| Formula | Space group | Theory | Phonon entropy at 50 K [J/(mol K)] | Phonon entropy at 100 K [J/(mol K)] | Phonon entropy at 200 K [J/(mol K)] | Phonon entropy at 298 K [J/(mol K)] | Phonon entropy at 600 K [J/(mol K)] | Phonon entropy at 1000 K [J/(mol K)] |
|---|---|---|---|---|---|---|---|---|
| orthorhombic ScCoB4 | No. 55 | r²SCAN | 1.2 | 9.0 | 39.0 | 70.8 | 150.0 | 220.2 |